Task: estimate the r2SCAN+rVV10 result for the (0001) surface plane of Ca2K2Si2O7 in P63/mmc (remark: from the mean of two faces 1.0 eV apart; a learned potential puts a cut that couldn't be used 0.34 J/m² lower; the crystal distorts in a learned potential).
Answer: surface ionization potential (semilocal DFT) 5.64 eV and surface χ (semilocal DFT) 2.49 eV

Task: estimate the r2SCAN+rVV10 result for GdO2H2Cl in Pnma.
Answer: convex hull distance ΔE_hull 0.0 meV atom⁻¹, E_coh 4.99 eV/atom and ρ 5.25 g/cc

Task: estimate the r2SCAN+U result for VCoMg14O16 in Pmmm (temperature: 600 K).
Answer: phonon thermal conductivity 15 W/m-K, lattice thermal conductivity κ_pure of isotopically pure material 16 W/m-K, lattice contribution to the thermal conductivity with 100 nm grains 8.8 W/m-K, thermal diffusivity due to phonons 3.7 mm²/s, isochoric heat capacity Cv 4.09 MJ/(m³ K) and heat-capacity-weighted anharmonic linewidth-to-frequency ratio in percent 2.0

Q: What does r²SCAN give for Mo3V2Ti3 in Immm?
A: The main component Vzz of the EFG tensor at V is 1.63 ×10²¹ V/m², the EFG asymmetry parameter η at the V site is 0.53, the magnitude of the V quadrupole coupling constant is 2.05 MHz and the highest V NQR frequency is 0.427 MHz.

Q: What does r²SCAN give for K2Be(SeO4)2·2H2O in P21/c?
A: The minimum hydrogen–oxygen bond distance d_min is 0.98 angstrom, the minimum beryllium–oxygen bond distance d_min is 1.60 angstrom, the minimum selenium–oxygen bond distance d_min is 1.63 angstrom and the minimum potassium–oxygen bond distance d_min is 2.66 angstrom.

Q: What does an optimally tuned hybrid (PBE-based, with a spin-orbit correction) give for ZnCu2GeSe2S2 in Pmn21?
A: The excess of the minimum direct energy gap over Eg as predicted by the optimally tuned hybrid is 0.00 eV.

Task: estimate the r²SCAN result for HfBaN2 in P4/nmm (temperature: 300 K).
Answer: ω at 50% κph accumulation 72 cm⁻¹ and ω at 90% κph accumulation 391 cm⁻¹

Task: estimate the r2SCAN+rVV10 result for Ti2HfTe6 in P-31m (biaxially strained by -2% in the (0001) plane).
Answer: near-Fermi-level density of states (DOS, window half-width ≈ 0.2 eV) 0.403 states/eV per atom and mean in-plane normal stress in the tension-positive convention -1.860 GPa